Computed values

[r²SCAN] Cu2HgSiS4 (space group I-42m): cell volume (16 atoms) = 307.3 Å³
[r²SCAN] Cs4NaHf3H2F19 (space group P21/m, No. 11): unit cell volume (58 atoms) = 980.2 Å³
[SevenNet-0 (machine-learned potential)] SrZn2P2 (space group P-3m1, No. 164): unit cell volume = 104.7 Å³, number of formula units Z = 1
[r²SCAN] Y3NiRh2 (space group P4/mmm, No. 123): cell volume = 118.1 Å³, number of atoms in the cell = 6
[MACE-MPA-0 (machine-learned potential)] lonsdaleite germanium: cell volume = 94.29 Å³, number of atoms in the cell = 4, volume per atom = 23.57 Å³
[r²SCAN] Ca2InF7 (space group Aem2, No. 39): volume of the unit cell = 490.8 Å³, number of formula units Z = 4
[GGA-PBE] Sn (space group Fm-3m): cell volume V = 112.0 Å³, number of atoms in the cell = 4
[r²SCAN] CsAlTiO4 (space group F-43m): cell volume V = 552.4 Å³, number of formula units Z = 4
[HSE] TiTa3Nb2Ru6 (space group P4mm): cell volume V = 185.6 Å³, number of atoms in the cell = 12
[GGA-PBEsol] Ti3Fe8Al (space group P3m1, No. 156): unit cell volume (12 atoms) = 141.5 Å³
[r2SCAN+rVV10] AgGaTeSe (space group I212121): unit cell volume = 436.2 Å³, number of atoms in the cell = 16, volume per atom = 27.26 Å³
[r²SCAN] CaGd4O7 (space group C2/m): unit-cell volume = 718.1 Å³, number of formula units Z = 4
[r2SCAN+U] MoSi2O5(AsO4) (space group Pc, No. 7): cell volume = 690.6 Å³, number of formula units Z = 4
[r2SCAN+SOC] Nb3B4 (space group Immm): conventional cell volume = 146.4 Å³, number of formula units Z = 2
[rev-vdW-DF2] Au2B2S2TeSe (space group C2): conventional cell volume = 301.3 Å³, number of formula units Z = 2
[LDA] TiGaSi (space group Cmcm, No. 63): cell volume = 171.5 Å³, number of formula units Z = 4
[PET-OMAD-S (machine-learned potential)] Ca2ZnP2 (space group I4/mmm, No. 139): unit cell volume = 250.4 Å³, number of atoms in the cell = 10, volume per atom = 25.04 Å³
[r²SCAN] Fr2AgYBr2Cl4 (space group I4/mmm, No. 139): unit cell volume (20 atoms) = 659.0 Å³
[r²SCAN] Li2Ca3Ga9 (space group Immm): volume of the unit cell (28 atoms) = 531.7 Å³
[r2SCAN+rVV10] NaAuSe (space group Cmcm, No. 63): unit cell volume = 286.9 Å³, number of atoms in the cell = 12
[SevenNet-0 (machine-learned potential)] Ba2CoNiO5 (space group P4/mmm, No. 123): unit-cell volume (Z = 1) = 128.0 Å³, volume per atom = 14.22 Å³
[r²SCAN] Ca3AlNSb2 (space group Immm, No. 71): conventional cell volume = 323.7 Å³, number of formula units Z = 2
[r²SCAN] EuGaF6 (space group Fm-3m): cell volume = 557.4 Å³, number of formula units Z = 4, volume per atom = 17.42 Å³
[optPBE-vdW] MgLa2GaN (space group P4/mmm, No. 123): unit-cell volume (5 atoms) = 114.9 Å³